Computed values

Task: estimate the r2SCAN meta-GGA result for TiV2Re3 [P4/mmm].
Answer: reflectance at a wavelength of 450 nm 53 %, reflectance at a wavelength of 550 nm 54 %, reflectance at a wavelength of 633 nm 54 % and reflectance at a wavelength of 650 nm 55 %

Q: What does r2SCAN meta-GGA give for Ba$_{5}$RhAu$_{2}$ [Pbam]?
A: The V/N is 37.3 Å³/atom.